{"formula": "Ca3Al2P4", "sg": "C2/c", "xc": "AMSET without the carriers' screening of phonons (r2SCAN's bands fitted to HSE06's, with spin-orbit coupling)", "fraction of hole scattering due to polar phonons in the pure crystal at 600 K [%]": 98, "AMSET peak σS² along the most favorable axis divided by σS² along the least favorable axis at equal p-type doping and 600 K": 3.7, "peak thermoelectric power factor (PF) for holes along the most favorable axis calculated with AMSET at 600 K [μW/(cm K²)]": 6.8, "AMSET electrical conductivity at 600 K for a hole concentration of 10¹⁹ cm⁻³ [S/cm]": 33, "AMSET carrier mobility at a p-type doping level of 10¹⁹ cm⁻³ and T = 600 K [cm2/V·s]": 20}